Computed values

Q: What does RPBE give for the (0001) facet of rhombohedral Rh₅Ge₃ (R-3m)?
A: The adsorption energy of C by RPBE is 2.56 eV.

Task: estimate the r²SCAN+rVV10 result for rhombohedral Tl₄TmY₃S₈ (R-3m).
Answer: electron mass (in the ab plane) 1.1 m_e and electron mass (along c) 0.65 m_e